{"formula": "cotunnite-type SrH2", "sg": "Pnma", "xc": "RPBE", "volume of the unit cell (12 atoms) [Å³]": 187.6, "volume per atom [Å³]": 15.63}
{"formula": "Rb2Te2", "sg": "I4/mmm, tetragonal", "xc": "r²SCAN+rVV10", "unit cell volume [Å³]": 317.0, "number of formula units Z": 2}